Computed values

| compound | space group | theory | 11 component of the elastic stiffness tensor in Voigt notation [GPa] | 12 component of the elastic stiffness tensor in Voigt notation [GPa] | 13 component of the elastic stiffness tensor in Voigt notation [GPa] | 22 component of the elastic stiffness tensor in Voigt notation [GPa] | 23 component of the elastic stiffness tensor in Voigt notation [GPa] | 33 component of the elastic stiffness tensor in Voigt notation [GPa] |
|---|---|---|---|---|---|---|---|---|
| C3H6N8Na2O4 | P-1 | r²SCAN+rVV10 | 22.6 | 16.2 | 20.5 | 77.6 | 36.0 | 67.6 |